DFT results

r2SCAN predicts that the La2Au4Zn3Al(1 1 2) surface in #115 (AuZn-terminated, with La2Au2ZnAl beneath) has an E_surf of 0.99 J/m2.

r2SCAN gives Mg2MnTi3O8 in #160 a volume per atom of 10.9 Å^3/atom.

r2SCAN gives PdBe5 in #216 a K_0 of 152 GPa.

r2SCAN predicts that K2NiBr5 in I4mm has a lowest zone-centre optic mode frequency (negative when imaginary) of 22.34 cm^-1.

HSE06 gives a defect pair of a Ti-on-Al substitution and a Si-on-Al substitution (TiAl–SiAl) in aluminum nitride a magnetic moment (q = +2) of 0 μB, a magnetic moment (q = +1) of 1 μB, a magnetic moment (q = 0) of 2 μB and a magnetic moment (q = -1) of 3 μB.

r2SCAN predicts that a defect pair of In at a substitutional site and B at a substitutional site (InSi–BSi) in silicon has an E_bind (B(Si)^-1 + In(Si)^-1 -> (B(Si)-In(Si))^-2, positive if bound) of -0.20 eV.

r2SCAN predicts that Ba2AgSn6 in P-3m1 has a resistivity × MFP, worst axis of 46.5 ×10⁻¹⁶ Ω m².

HSE06 predicts that ThOI in #166 has a calculated smallest direct band-gap energy E_g,dir of 1.27 eV, a calculated band gap with SOC of 0.98 eV and a calculated E_g^dir (with SOC) of 1.25 eV.

G₀W₀@HSE06 gives MgNi4O8 in #166 a minimum direct quasiparticle gap within a single spin channel (G_0W_0, HSE06 starting point) of 2.65 eV, a CBM exchange splitting (G0W0, HSE06 starting point) of 0.00 eV, a G₀W₀(HSE06) fundamental gap of 2.65 eV and an energy separation between spin-up and spin-down valence band maxima from one-shot GW on HSE06 of 0.00 eV.

r2SCAN predicts that Ce2ThPu3P6 in C2/m has a distance between the nearest plutonium and phosphorus atoms of 2.88 Å, a distance between the nearest thorium and phosphorus atoms of 2.92 Å and a distance between the nearest cerium and phosphorus atoms of 2.93 Å.

MS-PBEl predicts that MgIrAgIn in P-43m has an average DOS within approximately ±0.4 eV of the Fermi level of 0.357 states/eV per atom.

r2SCAN shifted to the HSE06 gap predicts that Sr6Fe(CN2)2N3 in P21212 has a calculated energy difference ΔE (absorption onset minus band gap) of 0.02 eV, a direct optical absorption coefficient α at λ = 589 nm of 9.0 per μm and an ideal solar cell efficiency for a 0.5 μm thick absorber with direct absorption only of 28.5 %.